Calculated properties

| formula | symmetry | functional | remark | result |
|---|---|---|---|---|
| Sn12Sr3Y | P4/mmm, tetragonal | r2SCAN | - | colour CIELAB (L*) 92; colour CIELAB (a*) -1; colour CIELAB (b*) 4; colour CIELAB (C*) 4 |
| Al4InSb5 | Cm, monoclinic | HSE06 | doubtful | electron effective mass 0.24 electron masses |
| Al20CaTi2 | Fd-3m, cubic | r2SCAN | - | unscreened plasma energy of free electrons 2.95 eV; lowest plasmon 15.78 eV; plasmonic quality −ε1/ε2 at 633 nm 0.56; sunlight absorbed by an opaque piece 26 %; daylight through a 10 nm film 12 %; mean interband ε2 from 800 to 2500 nm 94 |
| Al3Ba3N5 | C2/c, monoclinic | r2SCAN | - | free path beyond which half of the heat is carried at 300 K by the Boltzmann equation in r2SCAN 5.5 nm; share of the heat-carrying phonons' scattering that is by four-phonon collisions at 300 K by the Boltzmann equation in r2SCAN 8.7 % |